{"formula": "Fe2P2O7", "sg": "C2/m", "xc": "r2SCAN meta-GGA", "net magnetic moment [μB/atom]": 0.7}
{"formula": "barium magnesium bismuth arsenide (Ba₂MgBiAs)", "sg": "Cmc2₁", "xc": "r2SCAN shifted to the HSE06 gap+SOC", "refractive index at long wavelengths": 3.17, "electronic permittivity": 10.1, "refractive index at 589 nm": 3.70, "birefringence at long wavelengths": 0.087, "birefringence at 589 nm": 0.278, "onset of direct absorption at 1 per μm [eV]": 0.73}
{"formula": "C₁₃H₂₂O₂", "sg": "Cc", "xc": "r2SCAN+rVV10", "volume [Å³/atom]": 8}
{"formula": "VRh3 on AlN(0001)", "xc": "r2SCAN meta-GGA", "interface energy [J/m²]": 2.37}